DFT results

[r²SCAN] Ti6Sn2S (P-62m): shear modulus = 59.0 GPa, Young's modulus = 153 GPa, Poisson ratio = 0.30, density = 5.98 g/cm³, hydrostatic bulk modulus = 128 GPa, universal anisotropy index = 0.55
[r²SCAN] Ba3Ga3Si (Imm2): shear modulus = 20.2 GPa, Young's modulus = 49.5 GPa, Poisson ratio = 0.23, density = 4.82 g/cm³, hydrostatic bulk modulus = 29.7 GPa, universal anisotropy index = 0.38